First-principles data

- Ga₂ZnMn₅ in I4/mmm, No. 139: r2SCAN meta-GGA net spin moment 0.0 μB per atom
- Cs₃C₂Br in Cm, No. 8: r2SCAN meta-GGA net spin moment 0.0 μB per atom
- Ir₇CuLa₁₆O₄₈ in P-1, No. 2: r2SCAN meta-GGA (remark: the magnetic order is undecided) net spin moment 0.0 μB per atom
- NaGaTe2 in I4/mcm: r²SCAN+rVV10 net spin moment 0.0 μB per atom
- Fe₂CrV₃ in P4/mmm, No. 123: r2SCAN meta-GGA net spin moment 0.2 μB per atom
- CrCo₁₆Ge₇O₃₂ in P-43m, No. 215: HSE06 hybrid DFT (remark: the magnetic order is undecided) net spin moment 0.8 μB per atom
- HgMn₃Te₄ in P1, No. 1, -1.5% uniaxial deformation along [010]: HSE06 hybrid DFT net spin moment 0.0 μB per atom
- CrCuSrS₃ in Cmcm, No. 63, uud spin arrangement: HSE06 hybrid DFT net spin moment 0.2 μB per atom
- Y₂CaSe₃ in P-3m1, No. 164: r2SCAN meta-GGA net spin moment 0.0 μB per atom
- ScTbTe in P4/nmm, No. 129: DFT (PBEsol) (remark: 4f moments left out; the magnetic order is undecided) net spin moment 0.0 μB per atom
- Co₇Ti₆ in R-3m, No. 166: r2SCAN meta-GGA net spin moment 0.5 μB per atom
- TiPoO₄ in P2/c, No. 13: r²SCANh net spin moment 0.0 μB per atom
- Zn₃Fe₃As₄O₁₆ in P2₁/c, No. 14: r²SCAN+U net spin moment 0.0 μB per atom
- V₄Mn₅O₁₂ in C2/c, No. 15: r²SCAN+U net spin moment 0.1 μB per atom
- VO2 in Fm-3m, on the lattice of CrO2: SCAN+rVV10 net spin moment 0.3 μB per atom
- FeCuI₂Cl₂ in P1, No. 1: r²SCAN+U+rVV10 net spin moment 0.0 μB per atom
- Fe4Sb in I4/mmm: r2SCAN meta-GGA net spin moment 2.2 μB per atom
- Li₅SbO₅ in C2/m, No. 12: r2SCAN meta-GGA net spin moment 0.0 μB per atom
- Ti7Co6Cu2Sb8 in Imm2: r2SCAN meta-GGA net spin moment 0.0 μB per atom
- MgNa₂SiTe₄ in Pc, No. 7: HSE06 hybrid DFT net spin moment 0.0 μB per atom
- Bi2Fe4O9 in Pbam: r2SCAN meta-GGA net spin moment 0.0 μB per atom
- GaSr₂ in C2/m, No. 12: r²SCAN+rVV10 net spin moment 0.0 μB per atom
- Tl3Sc2PaS6 in C2/m: r²SCAN+rVV10 net spin moment 0.1 μB per atom
- Cs₂GeTe₃ in C2/m, No. 12: HSE06 hybrid DFT net spin moment 0.0 μB per atom
- Sn₂NiPd₄Co in Amm2, No. 38: OFR2 net spin moment 0.2 μB per atom
- PdTi₄ in I4/mmm, No. 139: r2SCAN meta-GGA net spin moment 0.0 μB per atom
- Ce₂RaTe₃ in P-3m1, No. 164: r²SCAN+rVV10 net spin moment 0.4 μB per atom
- Mn2Co3Al in Cmmm: DFT (PBEsol) net spin moment 1.3 μB per atom
- CoIr₂Zr₄ in R-3m, No. 166, under 4 GPa pressure: optPBE-vdW net spin moment 0.1 μB per atom
- Pt₃Ti₂Sc in P2/m, No. 10: r2SCAN meta-GGA net spin moment 0.0 μB per atom
- Cu3Au-type Pt₃Mn: PBEsol+SOC net spin moment 1.0 μB per atom [expt.: saturation moment per atom = 1.01 μB (Cu3Au type, 0 K, ordered state)]
- LiMgAl6 in Fm-3m: DFT (PBEsol) net spin moment 0.0 μB per atom